First-principles data

## Au7Sn3 (C2/m)
r2SCAN results
ρ × λ (worst axis): 15.5 ×10⁻¹⁶ Ω m²

## Ga2SSe2 (I41md), pressurized to 2 GPa
HSE06 results
volume per atom: 26.1 Å3/atom